Computed values

Compound, Space group, Method, Result
Ge2 Sn1 Te3, No. 156, LDA, volume of the unit cell 166.0 Å³; number of formula units Z 1
Pb1 Rh5, No. 10, r2SCAN, volume of the unit cell 90.65 Å³; number of formula units Z 1; volume per atom 15.11 Å³
HfTiO4, I-4m2, PBE, volume of the unit cell 153.5 Å³; number of atoms in the cell 12
C2 N4 Si1, No. 224, TPSSh, volume of the unit cell 294.5 Å³; number of atoms in the cell 14